Simulation summary

O4 Ta1 Ti1 in P4/mmm, #123 was studied in DFT-PBEsol, where its volume of the conventional unit cell (Z = 1) equals 58.26 Å³.

C3 Se8 in P-1, #2 was studied in r²SCAN+D3(BJ), where its volume of the conventional unit cell equals 522.5 Å³ and its number of atoms in the cell equals 22.

Within r²SCAN+rVV10, Ag10 Au1 Pt1 in Fmmm, #69 is found to have a volume of the conventional unit cell of 803.4 Å³, a number of formula units Z of 4 and a volume per atom of 16.74 Å³.

Co1 Cu1 Ni1 Zr1 in Pmmm, #47 was studied in DFT-r2SCAN, where its volume of the conventional unit cell (Z = 1) equals 52.22 Å³.